rhombohedral Sc-Ru-Cu-Ga compound Sc₄RuCu₂Ga (space group R3̄m, rhombohedral), Si at the Ga position, substituted fraction x = 1/4 by HISS -> density of states within about 0.4 eV of the Fermi energy 0.452 states/eV per atom
NiAs-type AlP (space group P63/mmc), neutral P-on-Al antisite, 72-atom cell by HSE12s -> density of states within about 0.4 eV of the Fermi energy 0.094 states/eV per atom
tetragonal yttrium zirconium nitride YZr₄N₄ (space group I4/m, tetragonal), P at the N position, substituted fraction x = 1/16 by HSEsol -> density of states within about 0.4 eV of the Fermi energy 0.286 states/eV per atom
Y2Pt3CuGa4 (space group P-4m2), neutral Pt-on-Ga antisite (site 3 of 3), 30-atom cell by r2SCAN+SOC -> density of states within about 0.4 eV of the Fermi energy 0.486 states/eV per atom
Y3Ni2Zn (space group P4/mmm) by DFT-r2SCAN -> density of states within about 0.4 eV of the Fermi energy 0.639 states/eV per atom
orthorhombic lanthanum cobalt arsenide LaCo₂As₂ (space group Fmmm, orthorhombic) by r2SCAN+rVV10 -> density of states within about 0.4 eV of the Fermi energy 0.505 states/eV per atom, spin polarisation of the electronic states near the Fermi level -2.70 %, highest spin magnetic moment among all atomic sites 1.028 Bohr magnetons
orthorhombic ruthenium cobalt silicide RuCo₃Si₈ (space group Cmmm, orthorhombic) by DFT-r2SCAN -> density of states within about 0.4 eV of the Fermi energy 0.382 states/eV per atom
TaSe2 (space group P-6m2), Pt substituting for Ta (site 3 of 3), 25% Pt by optPBE-vdW -> density of states within about 0.4 eV of the Fermi energy 0.700 states/eV per atom
hexagonal Ti₆CN₅ (space group P6̄m2, hexagonal) by DFT-HSE06 (remark: doubtful) -> density of states within about 0.4 eV of the Fermi energy 0.217 states/eV per atom, spin polarisation of the electronic states near the Fermi level 34.52 %
orthorhombic tantalum germanide TaGe (space group Cmmm, orthorhombic) by DFT (LDA) -> density of states within about 0.4 eV of the Fermi energy 0.797 states/eV per atom
monoclinic nickel aluminum telluride Ni₆AlTe₂ (space group Cm, monoclinic), neutral Te vacancy (8-fold site), 36-atom simulation cell by GAM -> density of states within about 0.4 eV of the Fermi energy 0.909 states/eV per atom
NiAu4Zn3 (space group P4/mmm), neutral Au vacancy (next to 6 Au and 8 Zn), 32-atom cell by OFR2 -> density of states within about 0.4 eV of the Fermi energy 0.464 states/eV per atom
orthorhombic Ti-Ag-Au compound Ti₃Ag₃Au (space group Cmcm, orthorhombic), Cmcm site ordering, fraction of unlike pairs = 56% by DFT-r2SCAN -> density of states within about 0.4 eV of the Fermi energy 0.535 states/eV per atom, spin polarisation of the electronic states near the Fermi level 12.88 %, highest spin magnetic moment among all atomic sites 0.522 Bohr magnetons
triclinic C₁₄H₈AuBi₆O₂ (space group P1̄, triclinic), under 3 GPa pressure by HSE06+D3(BJ) -> density of states within about 0.4 eV of the Fermi energy 0.081 states/eV per atom
6R-TaS₂ by vdW-DF2 -> density of states within about 0.4 eV of the Fermi energy 0.546 states/eV per atom
tetragonal hafnium titanium nitride HfTiN₂ (space group I4₁/amd, tetragonal), neutral Hf vacancy, 32-atom simulation cell by WC -> density of states within about 0.4 eV of the Fermi energy 0.374 states/eV per atom